DFT results

Task: estimate the r²SCAN+rVV10 result for non-crystalline Zr₀.₉Ge₀.₀₅Hf₀.₀₅O₂ (remark: a learned potential made the glass; this method failed its lab check; its conductivities tend to be low).
Answer: diffuson thermal conductivity (Allen-Feldman) at 300 K 1.06 W/mK and thermal diffusivity at 300 K 0.418 mm²/s

Task: estimate the r²SCAN+rVV10 result for amorphous As39Se42S19 (remark: a learned potential made the glass; this method failed its lab check; its conductivities tend to be low).
Answer: diffuson thermal conductivity (Allen-Feldman) at 300 K 0.147 W/mK and thermal diffusivity at 300 K 0.107 mm²/s

Task: estimate the r²SCAN+rVV10 result for amorphous Ta69Zr31 oxide (remark: a learned potential made the glass; this method failed its lab check; its conductivities tend to be low).
Answer: diffuson thermal conductivity (Allen-Feldman) at 300 K 0.751 W/mK and thermal diffusivity at 300 K 0.329 mm²/s

Q: What does r²SCAN+rVV10 give for non-crystalline Hf₀.₄₈Nb₀.₂₂La₀.₂Ba₀.₁O₁.₉₁ (remark: a learned potential made the glass; this method failed its lab check; its conductivities tend to be low)?
A: The diffuson thermal conductivity (Allen-Feldman) at 300 K is 0.697 W/mK and the thermal diffusivity at 300 K is 0.310 mm²/s.